Computed values

Crystal	Space group	Method	Frohlich parameter (hole)	Electron polaron coupling constant α
low quartz (SiO2)	-	r2SCAN meta-GGA	5.6	1.6
Ba2ZrTiO6	Fm-3m	r2SCAN meta-GGA	3.3	2.3